EuMoP2O8 (P-1)
functional: r2SCAN+U
magnetic moment at the Eu site: 6.31 μB
magnetic moment at the Mo site: 1.51 μB

CePuO4 (R-3m)
functional: r2SCAN+U
magnetic moment at the Ce site: 0.04 μB
magnetic moment at the Pu site: 3.64 μB

FeCoAlGe (P4mm)
functional: DFT (r2SCAN)
magnetic moment at the Fe site: -0.21 μB
magnetic moment at the Co site: 0.67 μB

Fe2La3Si2N3 (I4/mmm)
functional: DFT (r2SCAN)
magnetic moment at the Fe site: 2.18 μB
magnetic moment at the Si site: -0.04 μB

PuKCsCl6 (P-31c)
functional: r2SCAN+rVV10
magnetic moment at the Pu site: 3.85 μB

Ni5FeMg2B2 (P4/mbm)
functional: DFT (r2SCAN)
magnetic moment at the Fe site: 3.05 μB

AuCeO (P4/nmm)
functional: DFT (r2SCAN)
magnetic moment at the Ce site: 0.79 μB

orthorhombic VCaO3 (Pnma)
functional: DFT (r2SCAN)
magnetic moment at the V site: 0.81 μB

Ba2EuTe3 (P-3m1)
functional: r2SCAN+rVV10
magnetic moment at the Eu site: 6.91 μB

Fe2LaSrO6 (R32)
functional: r2SCAN+U
magnetic moment at the Fe site: 3.76 μB

CsLiMoF6 (C2)
functional: r2SCAN+U
magnetic moment at the Mo site: 1.09 μB

Co8Sc (I4/mmm)
functional: DFT (r2SCAN)
magnetic moment at the Sc site: -0.34 μB

Sn3IrNi4La2 (P-4m2)
functional: DFT (r2SCAN)
magnetic moment at the Ir site: 0.43 μB

Pt2Co2O7 (Fd-3m)
functional: r2SCAN+U
magnetic moment at the Co site: 2.43 μB
magnetic moment at the Pt site: -0.14 μB

NiFe3Ti4 (Pmmm)
functional: DFT (r2SCAN)
magnetic moment at the Ni site: 0.44 μB

SnNbRh2 (I4/mmm)
functional: DFT (r2SCAN)
magnetic moment at the Rh site: 0.16 μB
magnetic moment at the Nb site: 0.20 μB